r²SCAN gives orthorhombic CuPt₃ (Cmmm) a theoretical bandgap energy of 0.0 eV.